{"compound": "TlHg2InBr4", "space_group": "P1", "method": "r²SCAN+rVV10", "mh* (6° from a*) [m_0]": 0.43, "effective mass of holes at an angle of 19° to [01−1] [m_0]": 1.3, "effective mass of holes at an angle of 22° to [011] [m_0]": 3.3}
{"compound": "Ra3CoTa2O9", "space_group": "P-3m1", "method": "r²SCAN+U", "basal-plane hole effective mass [m_0]": 4.0, "hole mass parallel to the c-axis [m_0]": 16}
{"compound": "Y2AgNpO8", "space_group": "C2/m", "method": "DFT-r2SCAN", "hole effective mass along the b axis [m_0]": 1.6, "effective mass of holes at an angle of 20° to [10−1] [m_0]": 7.2, "hole effective mass at 21 degrees from the direction perpendicular to the ab plane [m_0]": 14}
{"compound": "RbAuSe2S", "space_group": "C2/c", "method": "r²SCAN+rVV10", "mh* (19° from a*) [m_0]": 0.47, "hole effective mass at 19 degrees from the crystallographic c direction [m_0]": 1.1, "hole effective mass along the b axis [m_0]": 1.2}
{"compound": "Sc2Te3", "space_group": "Immm", "method": "r²SCAN+rVV10", "hole eff. mass (a direction) [m_0]": 0.12, "hole effective mass along the b axis [m_0]": 0.32, "hole mass parallel to the c-axis [m_0]": 0.43}
{"compound": "C24H30F8N2O6", "space_group": "P-1", "method": "r²SCAN+rVV10", "m*h (∥ [101]) [m_0]": 30}
{"compound": "SrSiF6", "space_group": "R-3m", "method": "DFT-r2SCAN", "basal-plane hole effective mass [m_0]": 2.2, "hole mass parallel to the c-axis [m_0]": 7.9}
{"compound": "HfZrPt2Sn2", "space_group": "Pm", "method": "DFT-r2SCAN", "hole effective mass along the b axis [m_0]": 0.69, "hole effective mass at 20 degrees from the crystallographic c direction [m_0]": 0.73, "mh* (20° from a*) [m_0]": 0.75}
{"compound": "C6H4Cl2N2O", "space_group": "C2/c", "method": "r²SCAN+rVV10", "hole effective mass along the b axis [m_0]": 1.9, "effective hole mass along a direction 16° from the a axis [m_0]": 36}
{"compound": "C5H4O4", "space_group": "Cmcm", "method": "r²SCAN+rVV10", "hole eff. mass (a direction) [m_0]": 2.2, "hole effective mass along the b axis [m_0]": 2.2, "hole mass parallel to the c-axis [m_0]": 21}
{"compound": "C30H26F8S2", "space_group": "P-1", "method": "r²SCAN+rVV10", "hole eff. mass (a direction) [m_0]": 1.4, "effective hole mass at 10 degrees from the direction perpendicular to the a–c plane [m_0]": 5.4}
{"compound": "CaCu2GeSe4", "space_group": "I-42m", "method": "DFT-r2SCAN", "basal-plane hole effective mass [m_0]": 1.0, "hole mass parallel to the c-axis [m_0]": 0.65}